rhombohedral FeCu2Au [#166] by GGA-PBEsol (remark: another spin order may be lower) → magnetic moment per formula unit 2.68 μB
orthorhombic Mn2CoSi3 [#65] by TASK (remark: not the ground state) → magnetic moment per formula unit 5.50 μB
LiBe2H5 [P21] by GGA-PBE → M_tot per f.u. 0.00 Bohr magnetons
Ti2Au4Ni2B [I4/mmm] by HISS (remark: another spin order may be lower) → total magnetic moment 3.81 μB/formula unit
Sc8VN6 [R-3] by r2SCAN+rVV10 → magnetic moment per formula unit 0.00 μB
SrAg2GeSe4 [I222] by r²SCAN → total magnetic moment 0.00 μB per formula unit
tetragonal Fe2Pt3 [#139] by r²SCAN (remark: another spin order may be lower) → net moment per formula unit 7.48 μB
orthorhombic VRh6Zn5 [#65] by r²SCAN → total moment μ_tot 0.00 μB per formula unit
orthorhombic GdCoB2 [#62] by r²SCAN → net moment 0.00 μB/formula unit
hexagonal Ni3GaSb [#187] by r²SCAN → total magnetic moment 0.00 μB/formula unit
orthorhombic ZnGe4(NH3)2S9 [#24] by HSE → magnetic moment per formula unit 0.00 μB
orthorhombic Nb2TiVO8 [#47] by LAK (remark: another spin order may be lower) → net moment 2.59 μB/formula unit
orthorhombic AuVOSe [#25] by LDA → total spin moment 0.00 μB/formula unit
pyrite-type magnesium ditelluride by r2SCAN+rVV10 → net moment 0.00 μB/formula unit
rhombohedral K6PuO6 [#148] by r2SCAN+U → magnetic moment 2.00 μB/formula unit
cubic Sc16GaGe7Se32 [#215] by GGA-PBEsol → total spin moment 0.00 μB per formula unit
cubic Mn2CuGa [#216] by r2SCAN+rVV10 → total moment μ_tot 0.26 μB per formula unit
monoclinic CrWO4 [#7] by r2SCAN+U → total magnetic moment 4.00 μB/formula unit
triclinic Na4Mg3CdH12 [#2] by r²SCAN → total magnetic moment 0.00 μB/formula unit
orthorhombic LiV2O5 [#59] by GGA-PBEsol (remark: another spin order may be lower) → total magnetic moment 0.93 μB/formula unit
trigonal PdPt2Ga6 [#164] by GGA-PBEsol → total spin moment 0.00 μB/formula unit
orthorhombic Sc3HfCo4 [#47] by GGA-PBEsol → magnetic moment 1.26 μB/formula unit
orthorhombic Rb2MgCrF6 [#26] by r2SCAN+U → net magnetic moment 0.00 μB/formula unit
cubic LaRhTe [#198] by r²SCAN → total magnetic moment 0.00 μB per formula unit